Computed values

[r²SCAN] YAg₄Au (F4̄3m): unscreened free-carrier plasma energy ħω_p = 3.85 eV, lowest bulk plasmon energy = 9.23 eV, localized surface plasmon resonance quality factor −ε1/ε2 at 633 nm = 0.26, percentage of solar radiation absorbed by an opaque slab = 36 %, daylight transmission at 10 nm thickness = 28 %, mean imaginary part of the interband dielectric function from 800 to 2500 nm = 42
[r²SCAN + spin-orbit coupling] Cs₂AuVS₄ (Fddd): spin splitting ΔEVB = 0.00 meV, VB spin-splitting coefficient α = 0.00 eV Å, spin splitting of the conduction band = 0.00 meV, linear spin-splitting coefficient of the conduction band = 0.00 eV Å
[r²SCAN] Zr₄NbCN₄ (R3m), (0001) biaxial strain, ε = +2.4%: energy relative to the unstrained structure = 21.01 meV/atom, mean in-plane stress σ∥ (positive = tensile) = 11.34 GPa
[LDA] AuSCl (P1̄): min. optical phonon freq. at Γ (imag. as negative) = 53.95 1/cm
[GGA-PBEsol] Cd₂Zn₄SeS₅ (P1), +3% [001] uniaxial strain: ε(0) = 9.9
[r²SCAN] RuRh₂Ge₄ (C2/m): G-modulus = 62.9 GPa, E-modulus = 162 GPa, transverse contraction ratio = 0.29, D_calc = 8.40 g/cm3, bulk modulus = 123 GPa, universal elastic anisotropy (AU) = 0.92
[r²SCAN] Ni₃Pd₂Pt₃ (C2/m): ⟨V_Bader⟩(Ni) = 10.7 Å^3, ⟨V_Bader⟩(Pd) = 14.3 Å^3, ⟨V_Bader⟩(Pt) = 16.5 Å^3
[r²SCAN+rVV10] P4N4Cl8 (P42/n): C16 = -3.6 GPa
[r²SCAN+rVV10] IrBi₄ (I4₁/a): 5d orbital population per Ir atom (occupied states) = 8.2, DOS-weighted average of E − EF over occupied Ir 5d states = -2.66 eV, 6s orbital population per Bi atom (occupied states) = 1.9, DOS-weighted average of E − EF over occupied Bi 6s states = -10.90 eV, 6p orbital population per Bi atom (occupied states) = 3.0, DOS-weighted average of E − EF over occupied Bi 6p states = -3.11 eV
[r²SCAN] Sc₂Zr₃Ni₄ (P2₁/c): average partial charge on scandium by Bader partitioning = 1.53 e, average partial charge on zirconium by Bader partitioning = 1.22 e, average partial charge on nickel by Bader partitioning = -1.68 e
[r²SCAN shifted to the HSE06 gap] Ba3SrTc2N6 (P-3m1): static refractive index n(0) = 2.33, optical dielectric constant = 5.45, optical constant n at 589 nm = 2.48, birefringence Δn at long wavelengths = 0.160, Δn at 589 nm = 0.142, lowest photon energy with direct absorption coefficient α_dir ≥ 1 μm⁻¹ = 2.69 eV
[GGA-PBEsol] TiIrSi (Pnma), under uniaxial strain of +1% in the [001] direction, other dimensions fixed: D(E) averaged from about 0.4 eV below to about 0.4 eV above EF = 0.652 states/eV per atom, energy relative to the unstrained structure = 1.733 meV/atom, uniaxial stress (tension positive) = 4.058 GPa
[r²SCAN] ScTiAu₆ (Pmm2): total DOS at the Fermi energy calculated with SOC = 0.35 per eV per atom
[r²SCAN+rVV10 with HSE06 band edges] monolayer α-In₂Se₃ (tetrahedral In down)/Ir(110) interface (remark: the sheet didn't stay whole; this method failed a lab check: a barrier's change between two contacts, against spectra): barrier height ΦBn = 0.046 eV, barrier height ΦBp = 1.491 eV
[HSE06] In₈As₇P (F4̄3m), hydrogen interstitial: (+/0) thermodynamic transition level above the valence band edge = 0.53 eV, (+/0) thermodynamic transition level below the conduction band edge = 0.00 eV
[r²SCAN] Mg₃Cu₂Ga₄ (C2/m): volume per atom = 16.8 Å3/atom
[r²SCAN] Ti₄W (P2₁/m): 3d orbital population per Ti atom (occupied states) = 2.9, DOS-weighted average of E − EF over occupied Ti 3d states = -1.24 eV, 5d orbital population per W atom (occupied states) = 5.2, DOS-weighted average of E − EF over occupied W 5d states = -1.94 eV
[r²SCAN+rVV10] RbPmSe₂ (R3̄m): closest Pm–Se contact distance = 2.96 angstrom, closest Rb–Se contact distance = 3.42 angstrom
[MACE-MPA-0 (machine-learned potential)] YScIn₂N₄ (R3̄m), +0.8% [0001] uniaxial strain: energy relative to the unstrained structure = 0.482 meV/atom, uniaxial stress (tension positive) = 1.500 GPa
[r²SCAN] SnCdSe₂, two-dimensional crystal: mean in-plane stiffness (2D Young's modulus) = 29.31 N/m
[r²SCAN + spin-orbit coupling] C₂₀H₂₆MnN₄O₁₂S₂ (P1̄): spin-only magnetisation = 0.10 T
[r²SCAN] ScAlN₂ (Pna2₁): D_calc = 3.42 g/cm3, formation energy with respect to competing phases = 177 meV/atom, cohesion energy = 6.03 eV/atom
[r²SCAN] Al2O3 (Pbca), at 300 K: median MFP of heat-carrying phonons = 46 nm, κ-weighted median phonon speed = 6.1 km/s, median τ of heat-carrying phonons = 6.0 ps
[HSE06] ZnMnCl4 (P2/m): calculated minimum direct band gap = 4.70 eV